Zn2CoMn9N12 (P-3m1) | r²SCAN, harmonic | harmonic vibrational entropy at 298 K from r2SCAN 446 J/(mol K) | ω_max(Γ) (r2SCAN, no LO-TO splitting) 644 1/cm | r2SCAN most negative phonon frequency (0 if no imaginary modes) 0 1/cm | softest optical mode frequency at the Γ point (r2SCAN, negative for an unstable mode) 137 1/cm | mean vibrational frequency from the r²SCAN functional 327 1/cm | phonon zero-point energy computed with the r2SCAN functional 60.8 meV/atom
AuBi3Se2 (P-3m1) | r²SCAN+rVV10 | ΔE_hull 43 meV/atom | atomization energy per atom 3.01 eV atom⁻¹ | N(EF) 0.40 per eV per atom | band value of the electronic specific heat coefficient 5.70 mJ/(mol K²) | mass per unit volume 9.79 g/cm3 | heat of formation with spin-orbit effects included -0.144 eV atom⁻¹